Within PBEsol, Cu2HgSnS4 (#42) is found to have a conventional cell volume of 668.1 Å³ and a number of atoms in the cell of 32.
YTeCl (#129) was studied in r²SCAN, where its volume of the unit cell (Z = 2) equals 153.1 Å³.
AlGa3P4 (#215) was studied in PBEsol, where its volume of the unit cell equals 161.5 Å³ and its number of atoms in the cell equals 8.
Within PBE, LaFe2O3N (#182) is found to have a unit cell volume (14 atoms) of 198.7 Å³.
RuRh (#166) was studied in PBE, where its volume of the conventional unit cell (hexagonal axes) equals 83.66 Å³, its number of atoms in the cell equals 6 and its volume per atom equals 13.94 Å³.
Within r²SCAN, La2CdO4 (C2/m) is found to have a volume of the unit cell (28 atoms) of 492.2 Å³.
Within r²SCAN+U, Cu3Mg16O19 (R-3) is found to have a volume of the conventional unit cell (hexagonal axes) of 2125 Å³, a number of atoms in the cell of 228 and a volume per atom of 9.320 Å³.
LiAgPbN2 (#115) was studied in PET-OMat-S (machine-learned potential), where its volume of the unit cell (5 atoms) equals 78.30 Å³ and its volume per atom equals 15.66 Å³.
AgZn5 (#189) was studied in rVV10, where its unit cell volume equals 93.80 Å³, its number of formula units Z equals 1 and its volume per atom equals 15.63 Å³.
Within r²SCAN, NiAgPb4 (#123) is found to have a cell volume V of 155.1 Å³ and a number of formula units Z of 1.
Within MACE-MPA-0+D3(BJ) (machine-learned potential), Cs2Te3 (#36) (remark: doubtful: it relaxed to a cell whose proportions differ from the given one's by over 8%) is found to have a cell volume of 915.3 Å³, a number of formula units Z of 4 and a volume per atom of 45.76 Å³.
Al5PSb3As (#8) was studied in PET-OMat-S (machine-learned potential), where its volume of the unit cell (20 atoms) equals 533.8 Å³ and its volume per atom equals 26.69 Å³.